DFT results

SnSi3 [P3m1] by DFT (PBEsol) -> unit cell volume 93.05 Å³, number of formula units Z 1, volume per atom 23.26 Å³
B1 calcium telluride by DFT (PBE) -> unit cell volume (8 atoms) 260.5 Å³
CsTlO2 [I4/mcm, No. 140] by r2SCAN meta-GGA -> unit cell volume 374.9 Å³, number of formula units Z 4
K3La3Te2S4 [R-3m, No. 166] by r2SCAN meta-GGA -> unit cell volume (hexagonal axes) 1162 Å³, number of formula units Z 3
aluminum nitride [P63/mmc, No. 194] by PET-OMat-S+D3(BJ) (machine-learned potential) -> unit cell volume 33.54 Å³, number of formula units Z 2
CrB-type vanadium monoboride [Cmcm, No. 63] by PET-OMat-S (machine-learned potential) -> unit cell volume 72.91 Å³, number of atoms in the cell 8
VNi3 [Fmmm, No. 69] by DFT-LDA -> unit cell volume (Z = 4) 167.5 Å³
AlB2-type TaB2 [P6/mmm] by DFT (PBE) -> unit cell volume (3 atoms) 27.68 Å³
W4Se5Te3 [Cm, No. 8] by PBE+D3(BJ) -> unit cell volume 515.8 Å³, number of formula units Z 2
lawsonite (CaAl2Si2O7(OH)2·H2O) [Cmcm, No. 63] by revTPSS -> unit cell volume 683.2 Å³, number of formula units Z 4
open-framework silicon (Si24) by DFT (PBEsol) -> unit cell volume (24 atoms) 517.6 Å³
LiSr3Tl [Cmcm, No. 63] by DFT (PBEsol) -> unit cell volume (20 atoms) 735.8 Å³, volume per atom 36.79 Å³